r2SCAN+U gives NaMnO2 (space group Pmmn) a unit-cell volume of 86.24 Å³, a number of atoms in the cell of 8 and a volume per atom of 10.78 Å³. r²SCAN gives CsAgF3 (space group I4/mcm) a unit cell volume of 357.4 Å³ and a number of atoms in the cell of 20.